| Formula | Symmetry | Functional | c-axis CTE at 300 K (r2SCAN) [ppm/°C] |
|---|---|---|---|
| NaLa2TaO6 | P21/c | r2SCAN, quasi-harmonic to first order | 16.8 |